First-principles data

When Tl2Ba(CO3)2 (#166) is calculated with r2SCAN, the n-type DOS effective mass is 0.78 m_0, the conduction band effective density of states N_c at 300 K is 1.7e+19 per cm³, the energy of the next conduction band above the lowest one is 1.18 eV, the effective mass of a hole (m*_h) is 4.0 m_0, the density of states effective mass of holes is 5.0 m_0 and the valence band effective density of states N_v at 300 K is 2.8e+20 per cm³.
When Ge-site N in Ge3Si13 (#1) (1a site at (0, 0, 0)) is calculated with r2SCAN with HSE06 band edges, the (0/1+) charge transition level above the VBM is 0.08 eV, the donor ionization energy (0/1+) is 1.03 eV, the acceptor ionization energy (1-/0) is 0.84 eV and the (1-/0) charge transition level below the CBM is 0.26 eV.
When negative charge carriers (e⁻) in R-niobia is calculated with HSE06+SOC, the peak thermoelectric power factor per relaxation time at 300 K is 4.3 ×10¹⁰ W/(m K² s), the peak thermoelectric power factor per relaxation time at 600 K is 15 ×10¹⁰ W/(m K² s) and the peak thermoelectric power factor per relaxation time at 900 K is 28 ×10¹⁰ W/(m K² s).
When BaAu2Ni (R-3m) is calculated with MS-B86bl, the E_f is -0.37 eV/atom.
We ran r2SCAN+U on olivine-type LiNiAsO4 and found that its effective hole mass parallel to a is 6.3 m_0, its hole effective mass along the b axis is 7.6 m_0 and its hole effective mass along c is 36 m_0.
We ran r2SCAN+rVV10 on Ge2SeS3 (40-1) (#8) (S termination above Se, from the bulk band edges) and found that its surface ionisation energy is 6.34 eV.
We ran r2SCAN on interstitial He in KPd4Pt4Si8 (#75) and found that its He–host binding energy for a single guest atom is -0.17 eV, its lattice volume expansion due to a single helium interstitial is 1.3 Å^3 and its net spin moment change of the simulation cell after inserting one helium atom is 0.00 Bohr magnetons.
We ran r2SCAN+rVV10 on Cu(001) on V2C(111) (ζ-Fe2N structure) and found that its separation work is 3.31 J/m², its work of adhesion (capped at twice the metal surface energy) is 3.31 J/m², its contact angle is 50 degrees and its interface distance d_int is 1.22 Å.
When KLuO2 (#166) (at 300 kelvin) is calculated with r2SCAN, the κ_ph ∥ a is 13 W/m-K, the b-axis lattice thermal conductivity is 13 W/m-K and the lattice part of the thermal conductivity along c is 4.2 W/m-K.
We ran r2SCAN on BaAu4In2 (#139) and found that its bandwidth of hyperbolic dispersion is 0.00 eV and its absorptive part ε_2 of the interband dielectric function averaged from 800 to 2500 nm is 51.
When Cu3SbSe3 (Pnma) is calculated with r2SCAN, the one-dimensional rms displacement of Cu atoms at 0 K is 0.058 Å, the one-dimensional rms displacement of Sb atoms at 0 K is 0.043 Å and the one-dimensional rms displacement of Se atoms at 0 K is 0.045 Å.
When La-site Eu in orthorhombic lanthanum orthotantalate (at the defect's most favorable μ limit) is calculated with r2SCAN with HSE06 band edges (remark: The perfect crystal gains by a distortion that a defect or a carrier set off in another calculation, so it is probably unstable at 0 K, and these numbers are for the undistorted form), the E_form (E_F at midgap) is -0.05 eV.